Crystal	Space group	Functional	Remark	Result
BiNb<sub>5</sub>TaTe	#25	r²SCAN	-	E<sub>form</sub> -0.10 eV atom⁻¹
dipotassium monofluorophosphate	#62	r²SCAN	-	electron mass parallel to the a-axis 0.48 m_e; electron effective mass m<sub>e</sub>* along the c direction 0.57 m_e; electron effective mass along the b axis 0.57 m_e
Ba3GdTiS6	R-3c	r2SCAN+rVV10	-	volume 25.8 Å3/atom
Bi<sub>4</sub>Au<sub>3</sub>La<sub>3</sub>	#220	r2SCAN+rVV10 and r2SCAN	signs depend on the cell's orientation	piezoelectric constant e<sub>14</sub> -0.39 C/m2